First-principles data

r2SCAN meta-GGA run on Ta5B6 in Cmmm finished: elastic modulus c44 = 261 GPa, elastic modulus c55 = 271 GPa, elastic modulus c66 = 215 GPa
r²SCAN+rVV10 run on Sr2P3 in P21/c finished: elastic modulus c11 = 88.2 GPa, elastic modulus c12 = 38.4 GPa, elastic modulus c13 = 22.4 GPa, elastic modulus c22 = 90.8 GPa, elastic modulus c23 = 24.0 GPa, elastic modulus c33 = 79.1 GPa
r2SCAN meta-GGA run on bismuth copper selenide (BiCu₃Se₃) in R-3 finished: elastic modulus c15 = -3.3 GPa
r2SCAN meta-GGA run on Sc-Rh-In compound ScRh₂In in Fm-3m finished: elastic modulus c11 = 259 GPa, elastic modulus c12 = 119 GPa, elastic modulus c44 = 89.4 GPa
r²SCAN+U run on calcium iron fluoride (CaFeF₆) in P-1 finished: elastic modulus c11 = 31.9 GPa, elastic modulus c12 = -0.7 GPa, elastic modulus c13 = 15.9 GPa, elastic modulus c22 = 39.5 GPa, elastic modulus c23 = 20.9 GPa, elastic modulus c33 = 54.7 GPa
r2SCAN meta-GGA run on ZnTeO₄ in P2/c finished: elastic modulus c46 = 9.4 GPa
r2SCAN meta-GGA run on Sc-Nb-Ru compound Sc₄NbRu₅ in P4/mmm finished: elastic modulus c11 = 324 GPa, elastic modulus c12 = 99.0 GPa, elastic modulus c13 = 97.2 GPa, elastic modulus c33 = 292 GPa, elastic modulus c44 = 57.5 GPa, elastic modulus c66 = 60.2 GPa
r²SCAN+rVV10 run on C12H8N2NaO8P in P-1 finished: elastic modulus c11 = 38.2 GPa, elastic modulus c12 = 6.5 GPa, elastic modulus c13 = 11.1 GPa, elastic modulus c22 = 99.0 GPa, elastic modulus c23 = 1.3 GPa, elastic modulus c33 = 29.1 GPa
r2SCAN meta-GGA run on Ba-Sr-Zn compound BaSr₂Zn in P4mm finished: elastic modulus c11 = 35.0 GPa, elastic modulus c12 = 4.1 GPa, elastic modulus c13 = 9.2 GPa, elastic modulus c33 = 27.0 GPa, elastic modulus c44 = 9.8 GPa, elastic modulus c66 = 8.4 GPa
r²SCAN+rVV10 run on SmAsTe in Pnma finished: elastic modulus c44 = 46.2 GPa, elastic modulus c55 = 40.6 GPa, elastic modulus c66 = 71.2 GPa
r²SCAN+U run on gallium vanadium oxide (GaV₂O₅) in C2/c finished: elastic modulus c46 = -1.8 GPa
r2SCAN meta-GGA run on tantalum selenide (Ta₂Se) in C2/m finished: elastic modulus c44 = 83.1 GPa, elastic modulus c55 = 53.4 GPa, elastic modulus c66 = 75.5 GPa, elastic modulus c15 = -3.6 GPa, elastic modulus c25 = -3.3 GPa, elastic modulus c35 = -6.1 GPa
r2SCAN meta-GGA run on Li3TaO4 in I4/mmm finished: elastic modulus c11 = 397 GPa, elastic modulus c12 = 93.4 GPa, elastic modulus c13 = 51.1 GPa, elastic modulus c33 = 109 GPa, elastic modulus c44 = 108 GPa, elastic modulus c66 = 126 GPa
r²SCAN+U run on scandium indium tungsten oxide (ScInW₂O₈) in P-3m1 finished: elastic modulus c11 = 95.7 GPa, elastic modulus c12 = 46.6 GPa, elastic modulus c13 = 18.4 GPa, elastic modulus c33 = 38.1 GPa, elastic modulus c44 = 14.3 GPa, elastic modulus c14 = -1.1 GPa
r²SCAN+rVV10 run on tantalum platinum sulfide (TaPtS₅) in Cmcm finished: elastic modulus c44 = 5.7 GPa, elastic modulus c55 = 32.1 GPa, elastic modulus c66 = 6.2 GPa
r2SCAN meta-GGA run on Co-Ir-Al compound Co₅IrAl₆ in Cmmm finished: elastic modulus c44 = 154 GPa, elastic modulus c55 = 154 GPa, elastic modulus c66 = 117 GPa
r2SCAN meta-GGA run on Pd-Ag compound Pd₂Ag in I4/mmm finished: elastic modulus c11 = 252 GPa, elastic modulus c12 = 81.2 GPa, elastic modulus c13 = 131 GPa, elastic modulus c33 = 194 GPa, elastic modulus c44 = 69.4 GPa, elastic modulus c66 = 26.7 GPa
r2SCAN meta-GGA run on Pb3(IO3)2Cl4 in C2/c finished: elastic modulus c11 = 48.4 GPa, elastic modulus c12 = 16.7 GPa, elastic modulus c13 = 14.0 GPa, elastic modulus c22 = 59.6 GPa, elastic modulus c23 = 20.4 GPa, elastic modulus c33 = 49.3 GPa
r2SCAN meta-GGA run on lanthanum copper magnesium selenide (LaCuMgSe₃) in P2₁/m finished: elastic modulus c11 = 77.7 GPa, elastic modulus c12 = 34.2 GPa, elastic modulus c13 = 44.2 GPa, elastic modulus c22 = 130 GPa, elastic modulus c23 = 38.2 GPa, elastic modulus c33 = 100 GPa
r2SCAN meta-GGA run on monocalcium phosphate in P-1 finished: elastic modulus c24 = 15.7 GPa, elastic modulus c25 = 1.1 GPa, elastic modulus c26 = 3.4 GPa, elastic modulus c34 = 21.7 GPa, elastic modulus c35 = 0.7 GPa, elastic modulus c36 = 9.4 GPa
r2SCAN meta-GGA run on hexagonal gadolinium chloride finished: elastic modulus c11 = 52.0 GPa, elastic modulus c12 = 18.5 GPa, elastic modulus c13 = 40.5 GPa, elastic modulus c33 = 80.6 GPa, elastic modulus c44 = 33.6 GPa
r2SCAN meta-GGA run on AgSbTeO₆ in P-31c finished: elastic modulus c11 = 233 GPa, elastic modulus c12 = 127 GPa, elastic modulus c13 = 40.8 GPa, elastic modulus c33 = 65.4 GPa, elastic modulus c44 = 11.3 GPa, elastic modulus c15 = 2.3 GPa
r2SCAN meta-GGA run on Sr-Ni-Sn compound SrNi₄Sn₁₂ in Im-3 finished: elastic modulus c11 = 138 GPa, elastic modulus c12 = 43.5 GPa, elastic modulus c44 = 15.0 GPa
r²SCAN+rVV10 run on C2H4LiO5P in P21/c finished: elastic modulus c11 = 53.9 GPa, elastic modulus c12 = 15.7 GPa, elastic modulus c13 = 31.1 GPa, elastic modulus c22 = 52.0 GPa, elastic modulus c23 = 25.6 GPa, elastic modulus c33 = 55.6 GPa
r2SCAN meta-GGA run on Zr-Cu-Ga compound Zr₂CuGa₃ in Cm finished: elastic modulus c46 = -3.0 GPa
r²SCAN+U run on NiPd(BO₃)₂ in R-3 finished: elastic modulus c15 = 10.8 GPa
r²SCAN+U run on maricite-type AgMnVO₄ finished: elastic modulus c11 = 157 GPa, elastic modulus c12 = 69.3 GPa, elastic modulus c13 = 83.9 GPa, elastic modulus c22 = 148 GPa, elastic modulus c23 = 79.6 GPa, elastic modulus c33 = 167 GPa
r²SCAN+U run on magnesium vanadium oxide (MgV₄O₁₀) in P-1 finished: elastic modulus c11 = 156 GPa, elastic modulus c12 = 17.9 GPa, elastic modulus c13 = 75.8 GPa, elastic modulus c22 = 75.0 GPa, elastic modulus c23 = 45.7 GPa, elastic modulus c33 = 209 GPa
r2SCAN meta-GGA run on DyMgSn in I4/mmm finished: elastic modulus c11 = 115 GPa, elastic modulus c12 = 53.3 GPa, elastic modulus c13 = 22.4 GPa, elastic modulus c33 = 136 GPa, elastic modulus c44 = 32.8 GPa, elastic modulus c66 = 71.5 GPa
r²SCAN+U run on CaLaFeVO6 in Pc finished: elastic modulus c46 = -0.1 GPa
r²SCAN+rVV10 run on vendidaite (Al₂(SO₄)(OH)₃Cl·6H₂O) finished: elastic modulus c44 = 24.4 GPa, elastic modulus c55 = 19.4 GPa, elastic modulus c66 = 13.5 GPa, elastic modulus c15 = 0.9 GPa, elastic modulus c25 = 5.8 GPa, elastic modulus c35 = 16.3 GPa
r2SCAN meta-GGA run on Ti-Cr-Ir compound TiCrIr₆ in P-6m2 finished: elastic modulus c11 = 578 GPa, elastic modulus c12 = 174 GPa, elastic modulus c13 = 166 GPa, elastic modulus c33 = 601 GPa, elastic modulus c44 = 147 GPa